- B2 AuZn in Pm-3m: SevenNet-l3i5 (machine-learned potential) volume of the unit cell 32.55 Å³, number of formula units Z 1, volume per atom 16.27 Å³
- Cs2KAuF6 in Fm-3m: OFR2 volume of the unit cell (40 atoms) 778.8 Å³, volume per atom 19.47 Å³
- ordered MgSn0.5Ge0.5N2 in Pc: PBEsol volume of the unit cell (16 atoms) 205.2 Å³
- RbBiP2S6 in P21: r²SCAN+rVV10 volume of the unit cell (20 atoms) 498.4 Å³
- LaRu2As2 in I4/mmm: PET-OMAD-S (machine-learned potential) volume of the unit cell 183.1 Å³, number of formula units Z 2
- Zr2Fe2Al in C2/m: OFR2 volume of the unit cell (10 atoms) 158.4 Å³
- YNbN2 in P6_3/mmc: PBEsol volume of the unit cell 95.16 Å³, number of formula units Z 2
- PbCdSn2S4 in P2/m: r²SCAN volume of the unit cell (8 atoms) 192.2 Å³
- V2MoO7 in P-1: r²SCAN+U+rVV10 volume of the unit cell 421.6 Å³, number of atoms in the cell 40
- NiPd2Co in I4/mmm: PET-OMat-S (machine-learned potential) volume of the unit cell 105.6 Å³, number of formula units Z 2
- ordered AlP0.4As0.4Sb0.2 in R3m: r²SCAN volume of the unit cell (hexagonal axes) 693.5 Å³, number of atoms in the cell 30
- FePtCu2 in I-4m2: LDA volume of the unit cell (8 atoms) 96.17 Å³